Calculated properties

formula; symmetry; case; theory; remark; result
inverse spinel zinc orthostannate; Imma; Sn vacancy, in the growth regime where the defect forms most readily; r2SCAN with HSE06 band edges; further charges may be stable; "E_f(q = +1, E_F = E_VBM) 5.83 eV; E_f(q = 0, E_F = E_VBM) 6.53 eV; E_f(q = -1, E_F = E_VBM) 7.70 eV; E_f(q = -2, E_F = E_VBM) 8.97 eV; E_f(q = -3, E_F = E_VBM) 11.06 eV; E_f(q = -4, E_F = E_VBM) 13.72 eV"
ordered Mg0.5Zn0.5O; P3m1; substitutional Al on the Zn site, in the growth regime where the defect forms most readily; r2SCAN with HSE06 band edges; further charges may be stable; "E_f(q = +1, E_F = E_VBM) -2.60 eV; E_f(q = 0, E_F = E_VBM) 0.86 eV"
Mg3Si6P8; P4332; substitutional C on the P site, 8c site (0.35, 0.35, 0.35), most favorable growth conditions for this defect; r2SCAN with HSE06 band edges; -; "E_f(q = +1, E_F = E_VBM) 2.30 eV; E_f(q = 0, E_F = E_VBM) 2.97 eV; E_f(q = -1, E_F = E_VBM) 3.65 eV"
La3SbO3; C2/m; O-on-Sb antisite defect, in the growth regime where the defect forms most readily; r2SCAN with HSE06 band edges; -; "E_f(q = +1, E_F = E_VBM) 0.61 eV; E_f(q = 0, E_F = E_VBM) 1.05 eV"
polar orthorhombic zirconium dioxide; -; Mg interstitial, in the growth regime where the defect forms most readily; r2SCAN with HSE06 band edges; further charges may be stable; "E_f(q = +2, E_F = E_VBM) -4.84 eV; E_f(q = +1, E_F = E_VBM) -0.28 eV"
AgCuAl2S4; I-42m; S vacancy, in the growth regime where the defect forms most readily; r2SCAN with HSE06 band edges; -; "E_f(q = +2, E_F = E_VBM) 1.41 eV; E_f(q = 0, E_F = E_VBM) 2.10 eV; E_f(q = -1, E_F = E_VBM) 3.84 eV; E_f(q = -2, E_F = E_VBM) 6.36 eV"
ordered Ga0.25Al0.75P; P-43m; substitutional Si on the Ga site, in the growth regime where the defect forms most readily; r2SCAN with HSE06 band edges; -; "E_f(q = +1, E_F = E_VBM) -1.20 eV; E_f(q = 0, E_F = E_VBM) 0.96 eV; E_f(q = -1, E_F = E_VBM) 3.83 eV"
ordered Mg0.75Zn0.25O; Cm; Mg-on-Zn antisite defect, in the growth regime where the defect forms most readily; r2SCAN with HSE06 band edges; -; E_f(q = 0, E_F = E_VBM) 0.16 eV
ferroelectric LiTaO3; R3c; interstitial F, in the growth that favours it most; r2SCAN with HSE06 band edges; -; "E_f(q = +3, E_F = E_VBM) -2.08 eV; E_f(q = +1, E_F = E_VBM) 0.64 eV; E_f(q = 0, E_F = E_VBM) 3.63 eV; E_f(q = -1, E_F = E_VBM) 5.30 eV"
anti-K2NiF4-type Ca4Sb2O; -; Sb interstitial, in the growth regime where the defect forms most readily; r2SCAN+rVV10 with HSE06 band edges; -; E_f(q = -1, E_F = E_VBM) 3.26 eV
InSiTe3; C2/m; substitutional O on the Te site, Wyckoff site 8j, x = 0.24, y = 0.17, z = 0.74, optimal growth conditions for forming the defect; r2SCAN+rVV10 with HSE06 band edges; -; "E_f(q = +2, E_F = E_VBM) 1.28 eV; E_f(q = 0, E_F = E_VBM) 2.23 eV"
BaAu2SnS4; C2221; substitutional N on the S site, 8c site (0.22, 0.32, 0.01), most favorable growth conditions for this defect; r2SCAN+rVV10 with HSE06 band edges; further charges may be stable; "E_f(q = 0, E_F = E_VBM) 3.93 eV; E_f(q = -1, E_F = E_VBM) 4.18 eV"